DFT results

CsZnAlAs2 (Cmme); r²SCAN+rVV10; ratio of bulk modulus to shear modulus 1.77; longitudinal speed of sound 3.13 km/s; transverse speed of sound 1.78 km/s; average sound speed v<sub>avg</sub> 1.98 km/s; Debye characteristic temperature 194 K; κ<sub>L</sub>,min 0.40 W/m·K
Zr<sub>5</sub>Sn<sub>3</sub>S (P6<sub>3</sub>/mcm); r2SCAN (remark: metallic, and in good metals electrons carry most of the heat); ratio of bulk modulus to shear modulus 1.60; longitudinal speed of sound 5.48 km/s; transverse speed of sound 3.20 km/s; average sound speed v<sub>avg</sub> 3.55 km/s; Debye characteristic temperature 382 K; κ<sub>L</sub>,min 0.87 W/m·K
Sc<sub>2</sub>Rh<sub>5</sub>B<sub>2</sub>Sb (P4/mbm); r2SCAN (remark: metallic, and in good metals electrons carry most of the heat); ratio of bulk modulus to shear modulus 2.09; longitudinal speed of sound 6.13 km/s; transverse speed of sound 3.31 km/s; average sound speed v<sub>avg</sub> 3.70 km/s; Debye characteristic temperature 458 K; κ<sub>L</sub>,min 1.2 W/m·K
YSc<sub>2</sub>Sb<sub>3</sub> (I4/mmm); r²SCAN+rVV10 (remark: metallic, and in good metals electrons carry most of the heat); ratio of bulk modulus to shear modulus 1.69; longitudinal speed of sound 4.68 km/s; transverse speed of sound 2.69 km/s; average sound speed v<sub>avg</sub> 2.99 km/s; Debye characteristic temperature 298 K; κ<sub>L</sub>,min 0.63 W/m·K
Ba<sub>2</sub>Ge<sub>5</sub>N<sub>8</sub> (Pmn2<sub>1</sub>); r2SCAN; ratio of bulk modulus to shear modulus 1.93; longitudinal speed of sound 6.27 km/s; transverse speed of sound 3.47 km/s; average sound speed v<sub>avg</sub> 3.87 km/s; Debye characteristic temperature 473 K; κ<sub>L</sub>,min 1.2 W/m·K
ThSn2 (Cmcm); r2SCAN (remark: metallic, and in good metals electrons carry most of the heat); ratio of bulk modulus to shear modulus 1.78; longitudinal speed of sound 3.83 km/s; transverse speed of sound 2.17 km/s; average sound speed v<sub>avg</sub> 2.41 km/s; Debye characteristic temperature 235 K; κ<sub>L</sub>,min 0.49 W/m·K
Zr3RuRh2Ga3 (P-62m); r2SCAN (remark: metallic, and in good metals electrons carry most of the heat); ratio of bulk modulus to shear modulus 2.65; longitudinal speed of sound 5.34 km/s; transverse speed of sound 2.68 km/s; average sound speed v<sub>avg</sub> 3.00 km/s; Debye characteristic temperature 349 K; κ<sub>L</sub>,min 0.91 W/m·K
Ag5Al4 (C2/m); r2SCAN (remark: metallic, and in good metals electrons carry most of the heat); ratio of bulk modulus to shear modulus 3.16; longitudinal speed of sound 4.47 km/s; transverse speed of sound 2.11 km/s; average sound speed v<sub>avg</sub> 2.38 km/s; Debye characteristic temperature 278 K; κ<sub>L</sub>,min 0.75 W/m·K
Rh<sub>4</sub>InAs<sub>3</sub> (Imm2); r2SCAN (remark: metallic, and in good metals electrons carry most of the heat); ratio of bulk modulus to shear modulus 2.62; longitudinal speed of sound 5.21 km/s; transverse speed of sound 2.62 km/s; average sound speed v<sub>avg</sub> 2.94 km/s; Debye characteristic temperature 344 K; κ<sub>L</sub>,min 0.90 W/m·K
Ca<sub>2</sub>CoGa<sub>2</sub> (C2/m); r2SCAN (remark: metallic, and in good metals electrons carry most of the heat); ratio of bulk modulus to shear modulus 1.56; longitudinal speed of sound 4.43 km/s; transverse speed of sound 2.60 km/s; average sound speed v<sub>avg</sub> 2.89 km/s; Debye characteristic temperature 308 K; κ<sub>L</sub>,min 0.69 W/m·K
Pb<sub>3</sub>Fe<sub>2</sub>(PO<sub>4</sub>)<sub>4</sub> (P2<sub>1</sub>/c); r²SCAN+U; ratio of bulk modulus to shear modulus 2.05; longitudinal speed of sound 5.02 km/s; transverse speed of sound 2.73 km/s; average sound speed v<sub>avg</sub> 3.05 km/s; Debye characteristic temperature 379 K; κ<sub>L</sub>,min 1.0 W/m·K
La<sub>3</sub>AgGa<sub>3</sub> (C2/m); r2SCAN (remark: metallic, and in good metals electrons carry most of the heat); ratio of bulk modulus to shear modulus 2.07; longitudinal speed of sound 3.65 km/s; transverse speed of sound 1.98 km/s; average sound speed v<sub>avg</sub> 2.21 km/s; Debye characteristic temperature 221 K; κ<sub>L</sub>,min 0.48 W/m·K